When Heusler FeCo2In (space group Fm-3m) (at 9 GPa) is calculated with r2SCAN, the average Fermi velocity is 5.076 10⁵ m/s and the largest local spin magnetic moment μ_spin is 2.959 μ_B.
We ran PBEsol on tetragonal HfH2 (remark: doubtful) and found that its average Fermi velocity is 5.022 10⁵ m/s.
We ran WC on Ag (+0.75% isotropic strain within the (001) plane) and found that its average Fermi velocity is 14.12 10⁵ m/s, its orientationally averaged unscreened plasma frequency is 9.193 eV, its ab-plane unscreened plasma frequency is 9.193 eV, its Drude plasma frequency for light polarized along c is 9.193 eV, its (ρλ)_avg over directions is 8.350 10⁻¹⁶ Ω m² and its bulk resistivity × MFP, basal plane is 8.339 10⁻¹⁶ Ω m². In experiments on unstrained Ag (Fm-3m), the plasma energy is 9.2 eV (Drude fit with constant interband permittivity) and the plasma energy is 8.88 eV (Drude fit to reflectance).
When EuTlSSe (space group R3m) (on the lattice of YbTlSSe) is calculated with PBE, the average Fermi velocity is 1.837 10⁵ m/s and the largest local spin magnetic moment μ_spin is 6.293 μ_B.
When Pt1 Zn1 (space group Pm-3m) is calculated with r2SCAN (remark: doubtful), the average Fermi velocity is 6.691 10⁵ m/s.
We ran PBE on hcp La (-2.25% biaxial strain parallel to (10-10), zero out-of-plane strain) (remark: doubtful) and found that its average Fermi velocity is 3.029 10⁵ m/s.
We ran rev-vdW-DF2 on Be1 Pb1 S1 Te1 (space group R3m) and found that its average Fermi velocity is 11.46 10⁵ m/s.
When Si1 Sr1 (space group Cmcm) is calculated with optB88-vdW (remark: doubtful), the average Fermi velocity is 3.739 10⁵ m/s.
We ran PBEsol on Cu2 Mo1 Ti1 (space group P-6m2) (remark: doubtful) and found that its average Fermi velocity is 3.024 10⁵ m/s.
We ran PBE on Ba1 Hf1 Zn2 (space group P4/mmm) (uniaxial strain ε = +2% along [110]) (remark: doubtful) and found that its average Fermi velocity is 4.077 10⁵ m/s and its ΔE vs. the undeformed cell is 3.120 meV atom⁻¹.
When L12-ordered CuAu3 is calculated with WC, the average Fermi velocity is 9.340 10⁵ m/s.
When L12 Ni3Ge is calculated with PBEsol, the average Fermi velocity is 1.646 10⁵ m/s, the orientationally averaged unscreened plasma frequency is 1.777 eV and the (ρλ)_avg over directions is 25.42 10⁻¹⁶ Ω m².
When CsCl-type IrAl is calculated with PBEsol, the average Fermi velocity is 4.601 10⁵ m/s, the orientationally averaged unscreened plasma frequency is 4.367 eV and the (ρλ)_avg over directions is 23.18 10⁻¹⁶ Ω m².
We ran LDA on Al (remark: doubtful) and found that its average Fermi velocity is 14.24 10⁵ m/s.
When WRe (space group Pm-3m) is calculated with optB88-vdW (remark: doubtful), the average Fermi velocity is 5.973 10⁵ m/s.
We ran PBE on La1 Pb3 (space group Pm-3m) (remark: doubtful) and found that its average Fermi velocity is 5.006 10⁵ m/s.